## Pd5AuSi in P4/mmm
r2SCAN results
electrons per atom (filled shells, Pd 4d): 9.4
band centre from the Fermi level (filled shells, Pd 4d): -2.75 eV
electrons per atom (filled shells, Au 5d): 9.7
band centre from the Fermi level (filled shells, Au 5d): -4.11 eV
electrons per atom (filled shells, Si 3p): 2.5
band centre from the Fermi level (filled shells, Si 3p): -4.60 eV

## YRh2In in P4/mmm
r2SCAN results
resistivity times mean free path along worst axis: 31.0 ×10⁻¹⁶ Ω m²

## elpasolite CLLC
HSE06 results
calculated least direct gap: 6.32 eV
calculated band gap with spin-orbit coupling: 6.24 eV

## tetragonal ordered MgSe<sub>0.6</sub>S<sub>0.4</sub> in I4/mmm
r2SCAN+rVV10 results
density: 3.01 g/cm³
energy above competing phases: 210 meV/atom
cohesive energy: 3.69 eV/atom